| formula | space group | functional | unit cell volume (10 atoms) [Å³] | volume per atom [Å³] |
|---|---|---|---|---|
| AgNi₂Zr₂ | P4/mbm | DFT-PBEsol | 160.7 | 16.07 |